DFT results

Cd2Ti4N3 in R-3m, rhombohedral by r²SCAN -> unit cell volume (hexagonal axes, 27 atoms) 342.9 Å³
L21 Pd2ZrIn by HSE06+D3 -> unit cell volume 270.7 Å³, number of atoms in the cell 16
CoMnB in Fmmm by r²SCAN -> unit cell volume (Z = 8) 212.2 Å³
HfMoTc2 in Fm-3m by r²SCAN -> unit cell volume 255.2 Å³, number of formula units Z 4, volume per atom 15.95 Å³